DFT results

[optPBE-vdW] monoclinic In5P2As2Sb (Cm, no. 8): unit-cell volume = 598.5 Å³, number of atoms in the cell = 20
[PBEsol] tetragonal Sr2Au3AlPb4 (P-4m2, no. 115): unit-cell volume = 266.0 Å³, number of formula units Z = 1
[r2SCAN] tetragonal In4C2SSe (I-4, no. 82): unit-cell volume = 342.8 Å³, number of atoms in the cell = 16, volume per atom = 21.43 Å³
[PBE] V6Rh7Al16 (I4/mmm): unit-cell volume = 867.7 Å³, number of atoms in the cell = 58, volume per atom = 14.96 Å³